Calculated properties

formula	symmetry	functional	remark	result
monoclinic N6 Sc1 Ti5	C2/m	r2SCAN	-	enthalpy of formation -1.98 eV/atom
LaZn3Sb3	P63/mmc	r2SCAN+SOC	-	SOC-corrected r2SCAN band gap 0.00 eV
rhombohedral C2 Cs2 F2 O6 Pb3 Po1	R3m	PBE0	-	enthalpy of formation -1.61 eV/atom
CdZn3O4	P3m1	r2SCAN+SOC	The undoped crystal's own electrons and holes change the coefficient by 10 μV/K or more up to 10¹⁸ per cm³ at 600 K and up to 10¹⁹ at 900 K, and the second set's often at heavier doping and lower temperature too. Those values, of which some even have their sign reversed, hang on the gap, and on giving electrons and holes the same relaxation time. r2SCAN usually makes a gap too narrow. HSE06 gives these bands a gap of 1.70 eV	conductivity-to-relaxation-time ratio (undoped, a direction, 600 K) 0.027 ×10¹⁸ per Ω m s; conductivity-to-relaxation-time ratio (undoped, a direction, 900 K) 0.29 ×10¹⁸ per Ω m s; c-axis electrical conductivity per relaxation time σ/τ of the undoped material at 600 K 0.027 ×10¹⁸ per Ω m s; c-axis electrical conductivity per relaxation time σ/τ of the undoped material at 900 K 0.29 ×10¹⁸ per Ω m s